When monoclinic Sr2YSbO6 [P21/c] is calculated with r²SCAN, the Fröhlich polaron constant α of conduction electrons is 2.15, the electron polaron stabilization energy is 135 meV, the e⁻ polaron eff. mass is 0.67 m_e and the mean longitudinal optical phonon energy is 61 meV. We ran HSE on trigonal InGaPSb [P3m1] and found that its cell volume per atom is 27.2 Å³ per atom.